Calculated properties

Compound, Space group, Functional, Result
Rb5Au2I, I4/mcm, r²SCAN, density of states at the Fermi energy including spin-orbit interaction 0.64 per eV per atom
Cr2NiPt9, P4/mmm, r²SCAN, density of states at the Fermi energy including spin-orbit interaction 1.20 per eV per atom; atomisation energy per atom including spin-orbit effects 5.06 eV atom⁻¹
Mg3IrPt2, P4/mmm, r²SCAN, density of states at the Fermi energy including spin-orbit interaction 0.30 per eV per atom; atomisation energy per atom including spin-orbit effects 4.31 eV atom⁻¹
Y7Au3, P63mc, r²SCAN, density of states at the Fermi energy including spin-orbit interaction 0.89 per eV per atom
TlPu2O2, I4/mmm, r²SCAN, density of states at the Fermi energy including spin-orbit interaction 0.82 per eV per atom
half-Heusler MgNiSb, F-43m, r²SCAN, density of states at the Fermi energy including spin-orbit interaction 0.47 per eV per atom
La4CoSb, P21/m, r²SCAN, density of states at the Fermi energy including spin-orbit interaction 0.66 per eV per atom
HfCrC, P-62m, r²SCAN, density of states at the Fermi energy including spin-orbit interaction 0.27 per eV per atom; atomisation energy per atom including spin-orbit effects 5.93 eV atom⁻¹